DFT results

r²SCANh predicts that tetragonal potassium magnesium cadmium phosphide K2MgCdP2 (P-4m2, No. 115) has a theoretical band gap of 1.9 eV. HSE06 predicts that orthorhombic francium nickel cobalt fluoride FrNiCoF6 (Imma, No. 74) has a theoretical band gap of 2.3 eV. evGW0@PBEsol gives monoclinic aluminum hafnium oxide Al2Hf2O7 (C2/m, No. 12) a theoretical band gap of 5.7 eV. r²SCAN gives Ti5AlGe3 (P63/mcm) a theoretical band gap of 0.0 eV. HSE06 predicts that orthorhombic Br5SbSr4 (Immm, No. 71) has a theoretical band gap of 2.1 eV. r²SCAN+rVV10 predicts that orthorhombic sodium tin trichloride (NaSnCl3) (Cmc2_1, No. 36) has a theoretical band gap of 2.9 eV. HSE06 gives tetragonal lithium cadmium zirconium fluoride Li2CdZrF8 (I-4, No. 82) a theoretical band gap of 8.3 eV. HSE06 predicts that monoclinic C4H4O4N2 (P2_1/c, No. 14) has a theoretical band gap of 2.8 eV. HSE06 predicts that tetragonal lithium magnesium lead selenide Li2MgPbSe4 (I-4, No. 82) has a theoretical band gap of 1.9 eV. DD-r²SCANH with spin-orbit coupling gives monoclinic CsGeMgRbTe4 (C2, No. 5) a theoretical band gap of 2.4 eV. HSE06 gives Ba3CoTc2O9 (C2/m) a theoretical band gap of 1.2 eV. r²SCAN+rVV10 predicts that orthorhombic potassium barium iodide K4BaI6 (Cmcm, No. 63) has a theoretical band gap of 4.0 eV. r²SCAN predicts that a (10-10)-oriented surface of rhombohedral Sr-Au-Cu compound SrAu2Cu (R-3m, No. 166) (slab thickness = 10.2 Å) has a theoretical band gap of 0.0 eV. LDA gives orthorhombic Al3AsSb2 (Imm2, No. 44) (at a pressure of 3 GPa) a theoretical band gap of 0.9 eV. OFR2 predicts that Nb11Ta (Cmmm) (at 9 GPa) has a theoretical band gap of 0.0 eV. r²SCAN predicts that monoclinic manganese(III) fluoride (MnF3) (C2/c, No. 15) (parallel magnetic moments) has a theoretical band gap of 0.0 eV. HSE06 predicts that cubic lithium copper telluride LiCuTe (F-43m, No. 216) has a theoretical band gap of 2.2 eV. HSE06 predicts that SrCuAsSe3 (P21/m) has a theoretical band gap of 0.7 eV. r²SCAN predicts that MoPt3 (Pmmn) has a theoretical band gap of 0.0 eV. HSE06 gives rhombohedral thallium chromium oxide Tl3Cr2O8 (R-3m, No. 166) a theoretical band gap of 0.8 eV. r²SCAN+rVV10 gives Pb3Si5C6Ge2 (P3m1) (on the lattice of Sn3Si5C6Ge2) a theoretical band gap of 0.0 eV. optB86b-vdW gives a (100)-oriented surface of tetragonal W-Fe-Ni compound WFe2Ni (I-4m2, No. 119) (slab thickness = 5.4 Å) a theoretical band gap of 0.0 eV. SOGGA predicts that orthorhombic PbSeSnTe (Pmm2, No. 25) has a theoretical band gap of 0.0 eV. HSE06 gives tetragonal Hg2SiTe4 (I-42m, No. 121) a theoretical band gap of 1.4 eV.